{"formula": "CaAl2Te4", "sg": "I-4, no. 82", "xc": "HISS", "calculated band gap by HISS [eV]": 3.32, "calculated excess of the least direct gap over the band gap by HISS [eV]": 0.06}
{"formula": "CaAuSb", "sg": "P63/mmc", "xc": "HSE06 with spin-orbit coupling", "calculated band gap [eV]": 0.00}
{"formula": "Re", "sg": "Fm-3m", "xc": "DFT-LDA", "density of states within about 0.2 eV of the Fermi level [states/eV per atom]": 0.838, "mean Fermi velocity [10⁵ m/s]": 7.636, "shear modulus (Hill average) [GPa]": 206.5, "Young's modulus (Hill average) [GPa]": 530.2, "elastic constant C11 [GPa]": 619.4, "elastic constant C12 [GPa]": 303.5, "lab value": "Re (P63/mmc): shear modulus 174 GPa; Re (hcp, P63/mmc): Young's modulus 463 GPa"}
{"formula": "Ag2GeP2", "sg": "I-42d, no. 122", "xc": "r2SCAN+rVV10", "volume [Å³ per atom]": 19.0}
{"formula": "GaSbTe3", "sg": "R3m, no. 160", "case": "nanosheet, 3L", "xc": "PBE+D3(BJ)", "cleavage energy [J/m²]": 0.55}
{"formula": "LiNiBC", "sg": "P4/nmm, no. 129", "case": "with the lattice vectors of YNiBC", "xc": "DFT (PBEsol)", "density of states within about 0.2 eV of the Fermi level [states/eV per atom]": 0.698}
{"formula": "NaMnCrI6", "sg": "R3, no. 146", "xc": "r2SCAN meta-GGA", "largest atomic moment [μB]": 4.51, "magnetisation [T]": 0.30, "lead of parallel spins over the best other order [meV per magnetic atom]": 21}
{"formula": "wurtzite zinc selenide", "xc": "r2SCAN meta-GGA", "calculated smallest direct gap [eV]": 1.917, "lab value": "band gap 2.8 eV (wurtzite, 300 K, direct)"}